Cr2Rh3 (Cmcm, No. 63)
functional: r2SCAN+rVV10
unit cell volume: 267.6 Å³
number of formula units Z: 4

Zn4S3Se (P3m1, No. 156)
functional: PET-OMAD-S (machine-learned potential)
unit cell volume: 159.9 Å³
number of formula units Z: 1

CsNi4Ge3 (P4/mmm, No. 123)
functional: r2SCAN+rVV10
unit cell volume (8 atoms): 146.6 Å³

LaPd3B (Pm-3m, No. 221)
functional: r2SCAN+rVV10
unit cell volume: 83.65 Å³
number of formula units Z: 1

Bi2TeS2 (R-3m, No. 166)
functional: HSE06+D3
conventional cell volume (hexagonal axes): 410.4 Å³
number of formula units Z: 3

Pb11Bi (Pmm2, No. 25)
functional: PET-MAD-S 1.6 (machine-learned potential)
unit-cell volume (12 atoms): 377.1 Å³

ZrTiFe2Ir2Ga2 (P-4m2, No. 115)
functional: PET-OMat-S (machine-learned potential)
unit-cell volume: 114.4 Å³
number of formula units Z: 1

β-MnO2 (P42/mnm, No. 136)
functional: PET-OMat-S (machine-learned potential)
unit cell volume: 58.58 Å³
number of atoms in the cell: 6

HgZn3S4 (P3m1, No. 156)
functional: Stillinger-Weber (force field)
unit-cell volume: 168.5 Å³
number of formula units Z: 1
volume per atom: 21.06 Å³

Al2CO (R-3m, No. 166)
functional: r2SCAN meta-GGA
conventional cell volume (hexagonal axes): 237.6 Å³
number of formula units Z: 6

YThRu2 (Pm-3m, No. 221)
functional: r2SCAN+rVV10
volume of the conventional unit cell: 332.0 Å³
number of atoms in the cell: 16

NaBiS2 (R-3m, No. 166)
functional: PET-OMAD-S (machine-learned potential)
unit cell volume (hexagonal axes, 12 atoms): 281.9 Å³

Mg2PbCl6 (P-31m, No. 162)
functional: DFT (PBEsol)
unit-cell volume (Z = 1): 221.9 Å³

HfSn2S4Se2 (P-3m1, No. 164)
functional: BEEF-vdW
cell volume V (Z = 1): 237.8 Å³

TiZr2S5Se (Cm, No. 8)
functional: r2SCAN+D3(BJ)
volume of the unit cell: 396.2 Å³
number of formula units Z: 2

SrLaPd6Au4 (Immm, No. 71)
functional: MACE-MPA-0 (machine-learned potential)
volume of the conventional unit cell: 482.4 Å³
number of formula units Z: 2